{"formula": "Lu5Pt2In4", "sg": "Pbam", "xc": "r²SCAN", "magnetic moment [μB per formula unit]": 0.00}
{"formula": "In2GaP3", "sg": "I-4m2", "xc": "r2SCAN+rVV10", "magnetic moment [μB per formula unit]": 0.00}
{"formula": "ZnAl2O4 spinel", "xc": "r2SCAN+rVV10", "magnetic moment [μB per formula unit]": 0.00}
{"formula": "Cu4Fe3Ni", "sg": "P-4m2", "xc": "OFR2", "remark": "another spin order may be lower", "magnetic moment [μB per formula unit]": 8.60}
{"formula": "InGeO3", "sg": "P-31m", "xc": "r²SCAN", "magnetic moment [μB per formula unit]": 0.00}
{"formula": "Cs2Th3Te6", "sg": "C2/m", "xc": "r2SCAN+rVV10", "magnetic moment [μB per formula unit]": 0.00}
{"formula": "AuTe2I", "sg": "Pmma", "xc": "r2SCAN+rVV10", "magnetic moment [μB per formula unit]": 0.00}
{"formula": "Ga2UO6", "sg": "Cm", "xc": "r2SCAN+rVV10", "magnetic moment [μB per formula unit]": 0.00}